Simulation summary

## Ti3MoAl2 (P-3m1)
HSE06 results
volume of the unit cell: 94.68 Å³
number of atoms in the cell: 6

## TiMoC (Pmn21)
LDA results
unit cell volume: 72.20 Å³
number of formula units Z: 2
volume per atom: 12.03 Å³

## BaCr2VO6 (Cmc21)
r2SCAN+U results
unit cell volume: 562.0 Å³
number of atoms in the cell: 40

## Sr2TeS (P4/mmm)
MACE-MPA-0 (machine-learned potential) results
unit cell volume: 132.7 Å³
number of atoms in the cell: 4

## K4SnBr6 (R-3c)
r2SCAN+rVV10 results
unit-cell volume (hexagonal axes, Z = 6): 2239 Å³

## GeZr4S3Se7 (P3m1)
optB88-vdW results
conventional cell volume: 371.0 Å³
number of atoms in the cell: 15

## Cs2Ca2H2Cl3F (Fmmm)
PBEsol results
conventional cell volume (Z = 4): 984.8 Å³

## zinc pyroarsenate (C2/m)
PBE results
unit cell volume (22 atoms): 274.8 Å³

## Li2SnO3 (Cmc21)
r2SCAN results
cell volume: 284.5 Å³
number of atoms in the cell: 24

## L12 FePt3
rVV10 results
remark: not the ground state
unit cell volume (4 atoms): 61.45 Å³
volume per atom: 15.36 Å³

## Zn2SnSiSbP3 (P1)
PET-MAD-S 1.6 (machine-learned potential) results
unit-cell volume (8 atoms): 181.1 Å³

## Y6Rh2Al5InGe4 (Amm2)
r2SCAN+D3(BJ) results
cell volume (36 atoms): 709.3 Å³

## K2PbHfO4 (P-3m1)
MACE-MPA-0 (machine-learned potential) results
conventional cell volume (8 atoms): 149.7 Å³

## Ga2Al4N3P3 (Cm)
HSE06 results
unit cell volume: 359.9 Å³
number of formula units Z: 2

## 15R-zinc monosulfide
LDA results
unit cell volume (hexagonal axes, 30 atoms): 556.7 Å³

## zinc-blende aluminium arsenide
WC results
unit cell volume (Z = 4): 186.3 Å³
volume per atom: 23.29 Å³

## K2IrH7 (Imm2)
r2SCAN results
conventional cell volume: 289.6 Å³
number of formula units Z: 2
volume per atom: 14.48 Å³

## AlBP2 (P3m1)
PBEsol results
conventional cell volume (Z = 1): 63.13 Å³

## Ta2V (P4/nmm)
HSE06 results
cell volume: 99.54 Å³
number of atoms in the cell: 6
volume per atom: 16.59 Å³

## CaIrAs (P213)
r2SCAN results
unit-cell volume (Z = 4): 259.7 Å³

## rhenium triboride (P63/mmc)
r2SCAN results
conventional cell volume: 142.9 Å³
number of atoms in the cell: 16
volume per atom: 8.930 Å³

## Ba2BiInSe5 (Cmc21)
HSEsol results
volume of the conventional unit cell: 1069 Å³
number of formula units Z: 4

## Hf3ZrSi4S4 (I4mm)
r2SCAN results
unit cell volume (24 atoms): 402.2 Å³

## Ta17Zn5 (P2/m)
PBEsol results
volume of the unit cell (22 atoms): 372.0 Å³
volume per atom: 16.91 Å³